compound; space group; method; result
cubic Al1 Fe1 Ir1 Zr1; F-43m; DFT-r2SCAN; "vibrational entropy S_vib at T = 50 K 5.6 J/(mol K); vibrational entropy S_vib at T = 100 K 27.2 J/(mol K); vibrational entropy S_vib at T = 200 K 73.2 J/(mol K); vibrational entropy S_vib at T = 298 K 107.6 J/(mol K); vibrational entropy S_vib at T = 600 K 174.0 J/(mol K); vibrational entropy S_vib at T = 1000 K 224.0 J/(mol K)"
monoclinic Ag1 F9 K3 Na2; C2/m; DFT-r2SCAN; "formation energy relative to the convex hull 37 meV/atom; atomisation energy per atom 3.38 eV atom⁻¹; density of states at the Fermi energy 0.49 per eV per atom; bare electronic specific heat coefficient γ 17.5 mJ/(mol K²); density 3.19 g/cm3"
tetradymite-type Sb2Te2Se; -; r²SCAN+rVV10; "C_v(50 K) 70.0 J/(mol K); C_v(100 K) 105.5 J/(mol K); C_v(200 K) 119.5 J/(mol K); C_v(298 K) 122.0 J/(mol K); C_v(600 K) 124.0 J/(mol K); C_v(1000 K) 124.5 J/(mol K)"
tetragonal Rh5 Sc1 Zn4; P4/mmm; DFT-r2SCAN; "formation energy relative to the convex hull 33 meV/atom; atomisation energy per atom 4.29 eV atom⁻¹; density of states at the Fermi energy 0.41 per eV per atom; bare electronic specific heat coefficient γ 9.5 mJ/(mol K²); density 9.81 g/cm3"